Calculated properties

We ran r²SCAN+rVV10 with HSE06 band edges on I41/amd TiO2(101) on Fm-3m GeTe(110) and found that its valence band step from GeTe to TiO₂ is -3.53 eV and its conduction band step from GeTe to TiO₂ is -0.22 eV. We ran r2SCAN on Al₂SnS₄ in Cccm and found that its shortest Al–S distance is 2.24 Å and its shortest Sn–S distance is 3.06 Å. We ran r²SCAN+rVV10 on CaWO₄ (112) on top of Ba₂ZnAs₂ (110) and found that its ideal work of separation (W_sep) is 0.55 J/m2, its d_min (film–substrate) is 2.72 Å and its interfacial dipole energy is 0.93 eV. When Th₂Fe₁₇H₃ in R3̄m is calculated with r2SCAN, the Th 6d partial density of states at the Fermi level per eV per Th atom is 0.40, the Th 5f partial density of states at the Fermi level per eV per Th atom is 0.27, the Fe 3d partial density of states at the Fermi level per eV per Fe atom is 0.44 and the H 1s partial density of states at the Fermi level per eV per H atom is 0.064. We ran HSE06 on Mg2TcO4 in Imm2 and found that its computed minimum direct band gap is 3.24 eV. We ran r2SCAN on CuPdO₂ in Pmna and found that its C11 is 378 GPa, its C12 is 147 GPa, its C13 is 150 GPa, its C22 is 182 GPa, its C23 is 150 GPa and its C33 is 185 GPa. When TlGdSiSe₄ in P2₁ is calculated with r²SCAN+rVV10, the effective mass of holes in the [101̄] direction is 0.40 mₑ, the hole effective mass along b is 2.4 mₑ and the effective hole mass 18° away from the [101] direction is 2.9 mₑ. When the (110) surface of AgZnInSe3 in I-42d is calculated with r²SCAN+rVV10, the valence band maximum below the vacuum level is 5.8 eV. When holes in wurtzite AlP in P63mc is calculated with HSE06+SOC, the (S²σ/τ)_max at T = 300 K is 8.7 ×10¹⁰ W/(m K² s), the (S²σ/τ)_max at T = 600 K is 29 ×10¹⁰ W/(m K² s) and the (S²σ/τ)_max at T = 900 K is 56 ×10¹⁰ W/(m K² s). We ran r²SCAN+rVV10 with dielectric-dependent hybrid r²SCAN band edges on a Ge (110)/SiGe (110) stack (remark: not checked against measurements) and found that its valence band step from SiGe to Ge is 0.42 eV and its conduction band step from SiGe to Ge is 0.02 eV. We ran r2SCAN on CoAl₃O₆ in R3 (remark: signs depend on the cell's orientation) and found that its SHG coefficient d33 is 9.44 pm/V, its SHG coefficient d22 is -4.03 pm/V, its SHG coefficient d11 is 3.12 pm/V and its SHG coefficient d31 is 0.11 pm/V. When CuTeSe in P2₁3 is calculated with r2SCAN, the C11 is 82.6 GPa, the C12 is 51.8 GPa and the C44 is 30.0 GPa. When Rb₃BAsP in Cc is calculated with r²SCAN+rVV10, the V/N is 33 A^3/atom. We ran HSE06 on Ca2ZrMoO6 in P21/c and found that its max abs(m) in Mo atomic spheres is 1.08 Bohr magnetons. We ran r2SCAN on Ca₄Rh in Pm3̄m and found that its volume-normalised absorption cross-section of a small spherical particle in water over 400–700 nm is 39 μm²/μm³ and its volume-normalised absorption cross-section of a small spherical particle in water over 700–1350 nm is 8.1 μm²/μm³. When Se on Te's site in Cu2MgSiTeSe3 in Cm (in the growth that favours it most) is calculated with r²SCAN with HSE06 band edges (remark: Its formation energy is below zero at every Fermi level, so either the crystal takes up this defect in bulk, or a competing phase that would limit it isn't listed), the defect formation energy with EF halfway between the VBM and CBM is -0.18 eV. When TiVMn in Imma is calculated with r2SCAN, the shear modulus μ is 71.5 GPa, the Young's modulus is 176 GPa, the Poisson's ratio ν is 0.23, the mass density is 5.92 g/cm³, the modulus of hydrostatic compression is 109 GPa and the Ranganathan–Ostoja-Starzewski anisotropy index is 0.18. We ran r²SCAN+rVV10 on BiCuP2Se6 in P-31c and found that its band-gap shift per unit pressure is -16.3 meV/GPa, its computed ∂Eg/∂(ln V) is 0.40 eV, its computed aV (lowest direct gap) is 0.66 eV and its modulus of hydrostatic compression is 24.5 GPa. We ran r2SCAN on WCo₂RuP₄ in P6̄m2 and found that its electric field gradient Vzz at W is -16.2 ×10²¹ V/m², its ηQ(W) is 0.00, its electric field gradient Vzz at Co is -0.25 ×10²¹ V/m², its ηQ(Co) is 0.00, its absolute value of eQV_zz/h at the cobalt nucleus is 2.52 MHz and its highest Co NQR frequency is 0.539 MHz. We ran r²SCAN+rVV10 on rhombohedral tin(II) telluride (remark: without LO-TO splitting) and found that its top zone-centre optical mode is 62 1/cm. In the lab, SnTe (rock salt, Fm-3m) shows a zone-centre TO phonon of 3.2 meV (4 K). We ran HSE06 on a W_Nb center in double perovskite barium indium niobate (remark: further charges may be stable) and found that its (+/0) defect level above the top of the valence band is 3.82 eV, its (+/0) defect level below the bottom of the conduction band is 1.30 eV, its (0/-) defect level above the top of the valence band is 4.41 eV and its (0/-) defect level below the bottom of the conduction band is 0.71 eV. When CsVWO₆ in Ima2 is calculated with HSE06, the computed energy gap is 4.1 eV. When CeThO₄ in Fd3̄m is calculated with r2SCAN, the magnetic moment per atom is 0.0 μ_B/atom. When CdO (cadmium(II) oxide) in F4̄3m (temp. 300 K) is calculated with r2SCAN, the cubic-to-harmonic force ratio in percent at classical thermal displacements is 26, the percentage share of four-phonon interactions in the scattering of heat-conducting phonons is 20 and the percentage contribution of tunneling to thermal conductivity is 1.